At the SevenNet-0 (machine-learned potential) level, Co2Ga3 (P-4c2) shows a volume of the unit cell (20 atoms) of 279.8 Å³ and a volume per atom of 13.99 Å³.
According to r²SCAN+rVV10, niobium tungsten telluride (NbWTe4) (Cm, no. 8) has a unit cell volume (Z = 2) of 313.4 Å³ and a volume per atom of 26.12 Å³.
According to PET-OMat-S (machine-learned potential), hafnium vanadium oxide (HfVO4) (P4/mmm, no. 123) has a unit cell volume of 60.62 Å³ and a number of formula units Z of 1.
According to r²SCAN, strontium lanthanum copper silicide (SrLaCu2Si2) (P-3m1, no. 164) has a unit cell volume (Z = 1) of 132.7 Å³.
According to r²SCAN, zinc-blende gallium bismuthide has a unit cell volume of 256.5 Å³ and a number of formula units Z of 4.
At the r²SCAN+rVV10+SOC level, the Pt-Cu compound PtCu2 (P-3m1, no. 164) shows a volume of the unit cell of 38.52 Å³, a number of atoms in the cell of 3 and a volume per atom of 12.84 Å³.
According to r²SCAN, the Ti-Mn-Pt compound Ti2MnPt (P4/mmm, no. 123) has a cell volume V of 57.08 Å³ and a number of formula units Z of 1.
According to OFR2, rutile-type tungsten dioxide has a unit cell volume of 66.25 Å³ and a number of formula units Z of 2.
At the r²SCAN+rVV10 level, Ge3SiTe5 (Cm, no. 8) shows a unit cell volume of 545.8 Å³, a number of atoms in the cell of 18 and a volume per atom of 30.32 Å³.
According to r²SCAN, the Sm-Mg-Pt compound SmMgPt (P-62m, no. 189) has a cell volume (9 atoms) of 197.5 Å³.
At the r²SCAN level, BrLaSe (Pnma, no. 62) shows a volume of the conventional unit cell (12 atoms) of 334.4 Å³.
According to r²SCAN, potassium strontium tantalum oxide (KSr2Ta3O9) (P4/mmm, no. 123) has a conventional cell volume of 194.7 Å³ and a number of atoms in the cell of 15.
According to r²SCAN, the Co-Rh-Ga compound CoRh4Ga3 (Pmmm, no. 47) has a unit cell volume (Z = 1) of 106.8 Å³.
At the r²SCAN level, BeCNRe (P6_3mc, no. 186) shows a cell volume of 71.52 Å³ and a number of formula units Z of 2.
According to GGA-PBEsol, calcium rhodium nickel germanide (CaRhNiGe2) (I-4m2, no. 119) has a cell volume of 167.8 Å³ and a number of formula units Z of 2.
At the PET-MAD-S 1.6 (machine-learned potential) level, Ge2HfO8Sn (Cmm2, no. 35) shows a unit cell volume of 258.7 Å³ and a number of atoms in the cell of 24.